Calculated properties

Calculations on Pt$_3$PdLa$_2$As$_4$ (P$\bar{4}$m2, tetragonal) with r2SCAN meta-GGA yield a bare plasma frequency ω$_{pl}$ of 3.82 eV, a root-mean-square Fermi velocity of 6.64 ×10⁵ m/s, an electrical resistivity times electron MFP of 23.1 ×10⁻¹⁶ Ω m², a plasma frequency along the direction where it is lowest of 2.62 eV, a largest intraband plasma frequency of 4.30 eV and a resistivity–mean free path product along the best axis of 18.0 ×10⁻¹⁶ Ω m².
With r2SCAN meta-GGA, we obtain for Pt$_2$ZrScLa$_2$ (Ibam, orthorhombic) a bare plasma frequency ω$_{pl}$ of 3.44 eV, a root-mean-square Fermi velocity of 3.58 ×10⁵ m/s, an electrical resistivity times electron MFP of 16.1 ×10⁻¹⁶ Ω m², a plasma frequency along the direction where it is lowest of 3.20 eV, a largest intraband plasma frequency of 3.72 eV and a resistivity–mean free path product along the best axis of 14.4 ×10⁻¹⁶ Ω m².
With r2SCAN meta-GGA, we obtain for La3Au2Sn4 (C2/m) a bare plasma frequency ω$_{pl}$ of 2.50 eV, a root-mean-square Fermi velocity of 3.25 ×10⁵ m/s, an electrical resistivity times electron MFP of 27.8 ×10⁻¹⁶ Ω m², a plasma frequency along the direction where it is lowest of 2.31 eV, a largest intraband plasma frequency of 2.59 eV and a resistivity–mean free path product along the best axis of 24.2 ×10⁻¹⁶ Ω m².
With r2SCAN meta-GGA, we obtain for Ga$_4$Rh$_5$Ba$_2$ (Fmmm, orthorhombic) a bare plasma frequency ω$_{pl}$ of 2.96 eV, a root-mean-square Fermi velocity of 3.77 ×10⁵ m/s, an electrical resistivity times electron MFP of 23.4 ×10⁻¹⁶ Ω m², a plasma frequency along the direction where it is lowest of 2.19 eV, a largest intraband plasma frequency of 3.74 eV and a resistivity–mean free path product along the best axis of 15.9 ×10⁻¹⁶ Ω m².
With r2SCAN meta-GGA, we obtain for Ca3Cu2Al2 (Pbcm) a bare plasma frequency ω$_{pl}$ of 2.08 eV, a root-mean-square Fermi velocity of 2.82 ×10⁵ m/s, an electrical resistivity times electron MFP of 34.5 ×10⁻¹⁶ Ω m², a plasma frequency along the direction where it is lowest of 1.63 eV, a largest intraband plasma frequency of 2.66 eV and a resistivity–mean free path product along the best axis of 23.2 ×10⁻¹⁶ Ω m².
With r2SCAN meta-GGA, we obtain for CuSb (Cmcm) a bare plasma frequency ω$_{pl}$ of 6.21 eV, a root-mean-square Fermi velocity of 10.3 ×10⁵ m/s, an electrical resistivity times electron MFP of 14.1 ×10⁻¹⁶ Ω m², a plasma frequency along the direction where it is lowest of 3.12 eV, a largest intraband plasma frequency of 8.25 eV and a resistivity–mean free path product along the best axis of 8.39 ×10⁻¹⁶ Ω m².
With r2SCAN meta-GGA, we obtain for Zn$_3$RbF$_9$ (P6/mmm, hexagonal) a bare plasma frequency ω$_{pl}$ of 2.63 eV, a root-mean-square Fermi velocity of 3.19 ×10⁵ m/s, an electrical resistivity times electron MFP of 23.1 ×10⁻¹⁶ Ω m², a plasma frequency along the direction where it is lowest of 2.34 eV, a largest intraband plasma frequency of 3.14 eV and a resistivity–mean free path product along the best axis of 16.4 ×10⁻¹⁶ Ω m².
Calculations on SnTa4Se8 (P63/mmc) with r2SCAN meta-GGA yield a bare plasma frequency ω$_{pl}$ of 1.26 eV, a root-mean-square Fermi velocity of 2.23 ×10⁵ m/s, an electrical resistivity times electron MFP of 74.9 ×10⁻¹⁶ Ω m², a plasma frequency along the direction where it is lowest of 0.70 eV, a largest intraband plasma frequency of 1.46 eV and a resistivity–mean free path product along the best axis of 56.5 ×10⁻¹⁶ Ω m².